First-principles data

formula  symmetry  method  refractive index at 589 nm normal to the ab plane  index of refraction along a at a wavelength of 589 nm  index of refraction for b-polarized light (589 nm)
Ag1 Ca1 Cl3  C2/m  r2SCAN+rVV10 shifted to the HSE06 gap  1.78  1.81  1.81